Computed values

r2SCAN+rVV10 run on Na2PtPb (P63/mmc, hexagonal) finished: unit cell volume (8 atoms) = 180.6 Å³
DFT-PBEsol run on PtIrSi (F-43m) finished: conventional cell volume (12 atoms) = 177.6 Å³
r2SCANh run on trirutile-type MgTa2O6 finished: conventional cell volume = 203.8 Å³, number of atoms in the cell = 18
SevenNet-l3i5 (machine-learned potential) run on BaGa2GeO6 (R-3, rhombohedral) finished: unit-cell volume (hexagonal axes, Z = 3) = 434.0 Å³
DFT-r2SCAN run on SmPdAl (Pnma, orthorhombic) finished: unit-cell volume (12 atoms) = 246.2 Å³
DFT-PBEsol run on ZrGe2SiO8 (P3) finished: unit cell volume (Z = 1) = 232.6 Å³
DFT-r2SCAN run on CsCuVSe3 (Cmc21, orthorhombic) finished: volume of the unit cell (24 atoms) = 632.9 Å³, volume per atom = 26.37 Å³
DFT-PBEsol run on Sr4OSe3 (P4/mmm, tetragonal) finished: cell volume = 216.1 Å³, number of atoms in the cell = 8, volume per atom = 27.01 Å³
PW91 run on Al3P2As (P3m1) finished: volume of the conventional unit cell (6 atoms) = 130.3 Å³, volume per atom = 21.72 Å³
DFT (LDA) run on zircon-type YVO4 finished: unit cell volume (Z = 4) = 306.2 Å³
DFT-r2SCAN run on Nb2Mn (I4/mmm, tetragonal) finished: unit cell volume = 93.54 Å³, number of formula units Z = 2
DFT-r2SCAN run on ordered NaTa0.5Nb0.5O3 (Pmm2, orthorhombic) finished: unit cell volume (10 atoms) = 123.8 Å³
r2SCAN+rVV10 run on CsLuSnS4 (C2/m, monoclinic) finished: unit cell volume (28 atoms) = 837.2 Å³
DFT-PBEsol run on PbHfO3 (P4mm) finished: unit-cell volume (Z = 1) = 70.05 Å³
DFT-r2SCAN run on LiTbCu2P2 (P-3m1, trigonal) finished: unit-cell volume = 90.00 Å³, number of formula units Z = 1
DFT-r2SCAN run on Zn2AuGaO4 (R-3m, rhombohedral) finished: unit cell volume (hexagonal axes) = 287.8 Å³, number of atoms in the cell = 24
r2SCAN+rVV10 run on ordered Rb0.25Na0.5Li0.25Cl (Cmcm, orthorhombic) finished: volume of the conventional unit cell (32 atoms) = 768.0 Å³
r2SCAN+rVV10 run on Bi3TeS2 (P-3m1, trigonal) finished: unit-cell volume (Z = 2) = 360.6 Å³, volume per atom = 30.05 Å³
DFT-PBEsol run on fluorite-type CuAl2 finished: cell volume V = 187.3 Å³, number of atoms in the cell = 12
DFT-r2SCAN run on TiNbS3 (R-3, rhombohedral) finished: cell volume V (hexagonal axes, 30 atoms) = 551.1 Å³
PET-MAD-S 1.6 (machine-learned potential) run on SnZn5Se2Te4 (P3m1, trigonal) finished: volume of the conventional unit cell = 343.7 Å³, number of atoms in the cell = 12
DFT-r2SCAN run on Nb7Rh (R-3m, rhombohedral) finished: unit cell volume (hexagonal axes, Z = 6) = 834.2 Å³
DFT-r2SCAN run on In2Ga8Al (P4/mmm, tetragonal) finished: unit cell volume = 223.1 Å³, number of formula units Z = 1, volume per atom = 20.28 Å³
MACE-MPA-0 (machine-learned potential) run on BaVNiAs2 (I-4m2, tetragonal) finished: volume of the conventional unit cell (Z = 2) = 212.4 Å³